DFT results

Zn4Cd2Te5Se (Cm) by PBEsol -> conventional cell volume 693.7 Å³, number of formula units Z 2
Cd4Gd3LaPd8 (Pm-3m) by PBEsol -> unit-cell volume 308.1 Å³, number of formula units Z 1
Sc5GaN6 (C2/m) by PBEsol -> conventional cell volume 262.5 Å³, number of atoms in the cell 24
Sn3Ge5 (P-4m2) by GFN1-xTB (tight binding) -> unit-cell volume 217.2 Å³, number of atoms in the cell 8, volume per atom 27.15 Å³
PdAu6Sn (I4/mmm) by PET-OMat-S (machine-learned potential) -> volume of the conventional unit cell (Z = 2) 290.5 Å³
AuBiCa2 (Immm) by PBEsol+D3(BJ) -> unit cell volume 198.5 Å³, number of formula units Z 2
F32Ni3Y8Zn (C2/m) by r2SCAN+U -> cell volume V 1146 Å³, number of formula units Z 2
CsCl-type ruthenium monoaluminide by r2SCAN-L -> volume of the unit cell (Z = 1) 26.78 Å³
AgEuPt4 (F-43m) by PBEsol (remark: not the ground state) -> unit cell volume 424.7 Å³, number of formula units Z 4
AsNi2PYb (Fmm2) by HISS -> cell volume (Z = 4) 294.4 Å³
alpha-germanium(II) telluride by LDA -> volume of the unit cell (hexagonal axes, 6 atoms) 153.2 Å³
InPrPt (P-62m) by r²SCAN -> unit cell volume 211.0 Å³, number of atoms in the cell 9
N5RuZr5 (C2/m) by PET-OMAD-S (machine-learned potential) -> cell volume 273.8 Å³, number of atoms in the cell 22
C11H11N9O3 (P-1) by r2SCAN+rVV10 -> volume of the unit cell (Z = 2) 618.1 Å³
AlFe2O6V (R3) by r2SCAN+U -> unit cell volume (hexagonal axes, Z = 3) 291.6 Å³
Si4TiV (Amm2) by MACE-MPA-0 (machine-learned potential) -> unit cell volume (12 atoms) 161.9 Å³
SSeSn (C2/m) by PET-OMAD-S+D3(BJ) (machine-learned potential) -> conventional cell volume (Z = 4) 269.2 Å³
IrMo5 (Amm2) by PBEsol -> volume of the conventional unit cell (12 atoms) 182.8 Å³, volume per atom 15.24 Å³
elemental manganese (Mn) (Im-3m) by PBEsol (remark: doubtful) -> unit cell volume 20.76 Å³, number of atoms in the cell 2
Br6ClCrCu4 (F-43m) by r2SCAN+U -> cell volume V (48 atoms) 1275 Å³
matteuccite (H3NaO5S) by MACE-MPA-0 (machine-learned potential) -> volume of the unit cell (40 atoms) 460.2 Å³
Mo3W (P4/mmm) by MACE-MPA-0 (machine-learned potential) -> unit cell volume 63.03 Å³, number of formula units Z 1, volume per atom 15.76 Å³
Cd2OSe (I-42d) by r²SCAN -> cell volume V (16 atoms) 348.0 Å³
AgScTe2 (P-42_1m) by HSE06 -> cell volume V (Z = 2) 214.3 Å³
Cu (Fm-3m) by PBE -> volume of the unit cell (4 atoms) 47.86 Å³, volume per atom 11.96 Å³
Ga3AlN4 (R-3m) by r²SCAN -> cell volume V (hexagonal axes, 24 atoms) 218.2 Å³
Co2FeMn8Pt (Pm) by PBEsol (remark: doubtful) -> unit cell volume (Z = 1) 132.5 Å³
Cd3Mg2Se4Te (Cm) by SevenNet-l3i5+D3(BJ) (machine-learned potential) -> unit cell volume 578.5 Å³, number of atoms in the cell 20
Si3W4 (P4/nmm) by r²SCAN -> volume of the unit cell 999.6 Å³, number of atoms in the cell 70, volume per atom 14.28 Å³
As (C2/m) by optB88-vdW -> unit cell volume 95.33 Å³, number of atoms in the cell 4
BaCa3Zn2 (P4mm) by r²SCAN -> volume of the conventional unit cell 198.1 Å³, number of atoms in the cell 6
LiAlSi2O6 (I-42d) by r2SCAN+D4 -> unit cell volume 478.4 Å³, number of formula units Z 4, volume per atom 11.96 Å³